Q: What does r2SCAN give for La₃HfP₅ (P6₃/mcm)?
A: The shear modulus is 46.1 GPa, the Young's modulus is 116 GPa, the Poisson ratio is 0.26, the density is 6.19 g/cm³, the hydrostatic bulk modulus is 79.3 GPa and the universal anisotropy index is 0.05.